[r²SCAN+rVV10] SrAu2Bi4 (Cmmm, orthorhombic): EFG Vzz (Sr) = 2.94 ×10²¹ V/m², asymmetry parameter η of the Sr EFG tensor = 0.10, magnitude of e²qQ/h at the Sr site = 21.7 MHz, highest ν_NQR(Sr) = 3.61 MHz
[r2SCAN] AgGaSeS (Cc, monoclinic): normalized first moment of the occupied Se 4p projected density of states about the VBM = -2.76 eV, electron occupation of the 3p subshell per sulfur atom = 4.7, normalized first moment of the occupied S 3p projected density of states about the VBM = -3.31 eV
[TM] Sc6TeO12 (R-3): calculated smallest valence-to-conduction band gap at the same k-point = 4.047 eV
[r2SCAN] Mo4Cr (I4/m, tetragonal): unscreened plasma frequency = 4.76 eV, square root of the mean-square Fermi velocity = 5.81 ×10⁵ m/s, ρλ = 13.7 ×10⁻¹⁶ Ω m², ωp,min = 4.52 eV, highest plasma frequency ωp in any direction = 5.19 eV, ρ0λ along the best axis = 11.9 ×10⁻¹⁶ Ω m²
[r2SCAN] NaNb3O8 (Ibam): bulk modulus B = 188 GPa
[r²SCAN with HSE06 band edges] beta-Y2Si2O7 (C2/m), P on Si's site, in the growth that favours it most: formation energy at the VBM for charge state +1 = -3.14 eV, formation energy at the VBM for charge state -1 = 7.37 eV
[DD-RSH-CAM] CoSbS3 (Pnma, orthorhombic), antisite S on the Sb sublattice: (−/0) level relative to the valence band maximum = 0.01 eV, (−/0) level's depth below the conduction band minimum = 1.10 eV
[PBEsol] V4MoWMnFe (Pmm2, orthorhombic), (1,1) superlattice: mean nearest-neighbour (NN) distance of tungsten for a coordination number of 14 = 2.757 angstrom
[r²SCAN+rVV10 with HSE06 band edges] BiSe2 (C2/m, monoclinic), N substituting for Se, Wyckoff 4i, at 0.42 0 0.04 in direct coordinates: unpaired-spin count for q = +3 = 0.00, unpaired-spin count for q = +2 = 1, unpaired-spin count for q = +1 = 0.00, unpaired-spin count for q = 0 = 1, unpaired-spin count for q = -1 = 0.00
[r²SCAN+D3(BJ)] TeP2O6F2 (P-3): softest optical mode frequency at q = 0 (negative if unstable) = -29.76 1/cm
[r2SCAN] HfZrAs (I4/mmm): calculated density = 9.80 g/cm³, energy above the convex hull of competing phases = 64 meV atom⁻¹, cohesive energy per atom = 5.90 eV per atom, density of states at the Fermi level = 0.50 per eV per atom
[r2SCAN] SrBi3CuS6 (Pmc21): magnitude of e²qQ/h at the Cu site = 23.3 MHz, highest ν_NQR(Cu) = 11.6 MHz
[r²SCAN+rVV10] Rb2YUTe4 (P2/m, monoclinic): convex hull distance ΔE_hull = 3 meV atom⁻¹, cohesive energy per atom = 4.20 eV per atom, calculated density = 5.51 g/cm³, formation enthalpy with spin-orbit coupling = -1.428 eV per atom
[r2SCAN] La3FeC3 (Cmcm, orthorhombic): electron occupation of the 5d subshell per lanthanum atom = 2.0, electron occupation of the 4f subshell per lanthanum atom = 0.2, occupied La 4f band centre relative to EF = -2.04 eV, electron occupation of the 3d subshell per iron atom = 6.6, occupied Fe 3d band centre relative to EF = -3.12 eV, electron occupation of the 2p subshell per carbon atom = 3.2
[HSE06] Rb2MnSnI6 (R-3): calculated minimum direct band gap = 2.47 eV, calculated band-gap energy (incl. SOC) = 2.33 eV
[r2SCAN] Sc6Se2S3 (C2/m): real part of the dielectric constant at a wavelength of 633 nm = -6.9, imaginary dielectric function ε2(633 nm) = 13
[r2SCAN] Sr2InZrO6 (P21/c): stiffness coefficient c46 = -1.9 GPa
[r²SCAN+rVV10] In2S3 (Pbam): ΔEf = -0.70 eV per atom [measured: In2S3 (I41/amd): formation enthalpy -355.8 kJ/mol (298 K)]
[optPBE-vdW] NbZr2Te3SSe2 (Cm, monoclinic): V/N = 27.7 A^3/atom
[r²SCAN+rVV10] C14H26AuF6N10Ni2O4P (P-1, triclinic): ΔEf = -0.55 eV per atom
[r²SCAN+rVV10] (11-22)-oriented BN surface (P3m1, trigonal): surface formation energy = 3.58 J m-2
[r²SCAN+rVV10 with HSE06 band edges] vertical LaOBr/ZrS3 heterostructure of monolayers: CBM of LaOBr relative to ZrS3 = 2.25 eV
[r²SCAN+U] kieserite-type CoSeO4·H2O: convex hull distance ΔE_hull = 0.0 meV atom⁻¹, calculated density = 3.80 g/cm³
[r²SCAN+U] CsLaCoO4 (P21/m): ΔEf = -2.12 eV per atom